| crystal | functional | remark | Cahill-Pohl minimum thermal conductivity at 300 K [W/(m·K)] | Cahill–Pohl κ_min(T → ∞) [W/(m·K)] | longitudinal acoustic velocity [km/s] | shear wave velocity [km/s] |
|---|---|---|---|---|---|---|
| amorphous Te0.6S0.32Ge0.08 | r2SCAN+rVV10 | a learned potential made the glass; its conductivities tend to be high | 0.25 | 0.25 | 2.24 | 1.20 |